First-principles data

Ti4Zn [I4/mmm, #139]
functional: r2SCAN
cell volume (Z = 2): 165.6 Å³